Simulation summary

| formula | system | theory | remark | result |
|---|---|---|---|---|
| glassy O75W25 | P_W, mean over sites | HSE06 | this method missed its lab check; a learned potential made the glass | vertical charge transition level above the VBM, charge 0 to -1 3.09 eV; vertical transition level (0 → -1), depth below the conduction band minimum 0.66 eV |
| glassy Al25Hf12.5O62.5 | Mg_Hf, mean over sites | HSE06 | this method missed its lab check; a learned potential made the glass; only 1 of 6 sites gave a value | vertical charge transition level above the VBM, charge -2 to -1 0.33 eV; vertical transition level (-2 → -1), depth below the conduction band minimum 5.18 eV |